Simulation summary

r2SCAN meta-GGA run on Ca2Ru2SnSi in P4mm finished: average Bader charge of Ca = 1.36 e, average Bader charge of Ru = -0.98 e, average Bader charge of Sn = -0.59 e, average Bader charge of Si = -0.17 e
Boltzmann equation in the hybrid HSE06 run on monoclinic HfB2O5 in P21, #4, temperature: 300 finished: direction-averaged lattice thermal conductivity κ_lat at 300 K from the HSE06 phonon BTE = 14.70 W m-1 K-1, lowest principal lattice thermal conductivity κ_lat at T = 300 K with the HSE06 hybrid functional = 10.0 W m-1 K-1, lattice thermal conductivity anisotropy ratio κ_max/κ_min at 300 K (BTE, HSE06) = 1.74, mean ratio of phonon linewidth to phonon frequency at 300 K from the Boltzmann equation with HSE06 force constants = 0.94 %, relative coherence contribution to the lattice thermal conductivity at 300 K (BTE, HSE06) = 1.86 %
r²SCAN+rVV10 run on rhombohedral Rb8I4Br3Cl in R-3m, #166 finished: unsigned quadrupole coupling constant (QCC) of Cl = 1.13 MHz, highest Cl NQR frequency = 0.563 MHz
r2SCAN meta-GGA run on hexagonal TaCu5 in P-62m, #189 finished: reflectance (589 nm) = 53.10 %, refractive index at a wavelength of 589 nm = 3.462, optical constant k at λ = 589 nm = 3.101, optical constant k at λ = 193 nm = 1.906